crystal	symmetry	method	remark	result
trigonal LiBO2 (lithium metaborate)	P3m1	SevenNet-l3i5 (machine-learned potential)	-	volume of the unit cell (4 atoms) 30.44 Å³
O	P42/mnm	PBEsol+D3	-	volume of the unit cell 80.45 Å³; number of atoms in the cell 4
tetragonal tungsten disilicide	I4/mmm	DFT-PBEsol	-	volume of the unit cell (Z = 2) 80.47 Å³; volume per atom 13.41 Å³
GeSiO4	Pmn21	rigid-ion Morse (force field)	-	volume of the unit cell 106.4 Å³; number of atoms in the cell 12; volume per atom 8.868 Å³
ZnSc2S4	Fd-3m	optB88-vdW	-	volume of the unit cell 1161 Å³; number of formula units Z 8; volume per atom 20.74 Å³
tetragonal Nb3Si2	P4/mbm	DFT-PBEsol	-	volume of the unit cell (10 atoms) 155.8 Å³
monoclinic VP4 (vanadium tetraphosphide)	C2/m	DFT-r2SCAN	-	volume of the unit cell (10 atoms) 159.8 Å³; volume per atom 15.98 Å³
tetragonal WCrO4	P-421m	PET-OMat-S (machine-learned potential)	doubtful: it relaxed to a cell whose proportions differ from the given one's by over 8%	volume of the unit cell 135.4 Å³; number of atoms in the cell 12; volume per atom 11.29 Å³
xenotime-type lutetium phosphate	-	DFT-HSE06	-	volume of the unit cell 277.4 Å³; number of atoms in the cell 24
monoclinic Li4Sn5O12	C2/c	r²SCAN+U	-	volume of the unit cell 1005 Å³; number of formula units Z 4; volume per atom 11.96 Å³
TiAl3-type TaGa3	-	TPSS	-	volume of the unit cell (Z = 2) 124.6 Å³; volume per atom 15.58 Å³
monoclinic Hf2Ti3Ge4	P21/c	DFT-r2SCAN	-	volume of the unit cell 301.9 Å³; number of atoms in the cell 18
NbSi4C5	P3m1	r²SCAN+SOC	-	volume of the unit cell (10 atoms) 111.4 Å³
monoclinic K2AcLaSe4	P2/m	MACE-MPA-0 (machine-learned potential)	-	volume of the unit cell (8 atoms) 273.3 Å³
Mg3HgZnS5	R3m	DFT-PBEsol	-	volume of the unit cell (hexagonal axes) 672.6 Å³; number of formula units Z 3
orthorhombic Ta2WMo2	Fmmm	PET-OMat-S (machine-learned potential)	-	volume of the unit cell 334.9 Å³; number of formula units Z 4; volume per atom 16.74 Å³
tetragonal TiCr2In	P4/nmm	DFT-r2SCAN	-	volume of the unit cell 132.7 Å³; number of formula units Z 2
rhombohedral In6GaAs7	R3	MACE-MPA-0 (machine-learned potential)	-	volume of the unit cell (hexagonal axes) 1212 Å³; number of formula units Z 3
tetragonal LiCaPO4 (lithium calcium phosphate)	I-4	r²SCAN+rVV10	-	volume of the unit cell 157.2 Å³; number of formula units Z 2
hexagonal AgF (silver(I) fluoride)	P63/mmc	PET-MAD-S 1.6 (machine-learned potential)	-	volume of the unit cell 71.76 Å³; number of atoms in the cell 4
L12 TaRh3	Pm-3m	PW91	-	volume of the unit cell (4 atoms) 59.14 Å³; volume per atom 14.79 Å³
RbLi2BiBr6	R-3	AM05	-	volume of the unit cell (hexagonal axes) 1024 Å³; number of atoms in the cell 30; volume per atom 34.12 Å³
RbBaSb	F-43m	PET-OMAD-S (machine-learned potential)	-	volume of the unit cell 569.6 Å³; number of atoms in the cell 12
tetragonal Pd5Cd2Tl	I4/mmm	DFT-r2SCAN	-	volume of the unit cell 267.7 Å³; number of atoms in the cell 16; volume per atom 16.73 Å³
beta-quartz germania	P6222	PET-OMAD-S+D3(BJ) (machine-learned potential)	-	volume of the unit cell (Z = 3) 146.2 Å³
tetragonal Zn3Hg2S4Se	I-4m2	DFT-r2SCAN	-	volume of the unit cell (20 atoms) 451.5 Å³
Bi10Te3	R-3m	r²SCAN+D4	-	volume of the unit cell (hexagonal axes, Z = 3) 1392 Å³
infinite-layer nickelate GdNiO2	-	PET-OMat-S (machine-learned potential)	-	volume of the unit cell (Z = 1) 48.77 Å³
orthorhombic CaTiO3 (calcium titanate)	Amm2	RPBE	-	volume of the unit cell (10 atoms) 123.0 Å³; volume per atom 12.30 Å³
monoclinic TaNb3N4	C2	SevenNet-0 (machine-learned potential)	-	volume of the unit cell (16 atoms) 176.9 Å³
CoPd2AuIn2	P-4m2	MACE-MPA-0 (machine-learned potential)	-	volume of the unit cell 107.2 Å³; number of atoms in the cell 6
tetragonal Sr2AgAu4Sn3	P-4m2	DFT-r2SCAN	-	volume of the unit cell (Z = 1) 246.0 Å³; volume per atom 24.60 Å³